First-principles data

Zr$_{2}$TaTe$_{6}$ (zirconium tantalum telluride) [C2/m, monoclinic] was studied in r²SCAN+D4, where its cell volume (Z = 2) equals 540.9 Å³. Within PET-OMat-S (machine-learned potential), intermetallic RuGa$_{2}$ [P4/mmm, tetragonal] is found to have a unit cell volume (Z = 1) of 51.73 Å³. Al$_{2}$ZnGeO$_{6}$ [P$\bar{3}$m1, trigonal] was studied in rev-vdW-DF2, where its unit cell volume equals 107.7 Å³ and its number of atoms in the cell equals 10. Within DFT-r2SCAN, MgPb$_{4}$S$_{2}$Se$_{3}$ [R$\bar{3}$m, rhombohedral] is found to have a volume of the unit cell (hexagonal axes) of 796.1 Å³, a number of formula units Z of 3 and a volume per atom of 26.54 Å³. Within DFT-PBEsol, Cu2In3 [P-3m1] is found to have a unit cell volume of 94.71 Å³ and a number of formula units Z of 1. Ba$_{2}$MnTcO$_{6}$ (barium manganese technetium oxide) [Pmn2$_{1}$, orthorhombic] was studied in r²SCAN+U, where its unit-cell volume equals 290.2 Å³ and its number of atoms in the cell equals 20. Within PET-OMat-S (machine-learned potential), Ag$_{2}$GeS$_{2}$Se [Cmc2$_{1}$, orthorhombic] is found to have a unit cell volume of 579.8 Å³ and a number of formula units Z of 4. Within HSE06+D3(BJ), SnCu$_{2}$SiO$_{6}$ [Pmm2, orthorhombic] (remark: not the ground state) is found to have a unit-cell volume of 117.2 Å³ and a number of formula units Z of 1. YPSe2S2 [P-1] was studied in r²SCAN+rVV10, where its unit cell volume equals 310.1 Å³, its number of atoms in the cell equals 12 and its volume per atom equals 25.84 Å³. Within r²SCAN+U, ScMo2(BO3)3 [P-3c1] is found to have a unit cell volume of 303.6 Å³ and a number of formula units Z of 2. Na5LiO6 [R32] was studied in r²SCAN50, where its volume of the unit cell (hexagonal axes) equals 417.5 Å³ and its number of formula units Z equals 3. Within DFT-PBEsol, Cs$_{2}$Ge$_{2}$Cl$_{3}$Br$_{3}$ [P$\bar{4}$m2, tetragonal] is found to have a unit cell volume of 305.7 Å³ and a number of formula units Z of 1.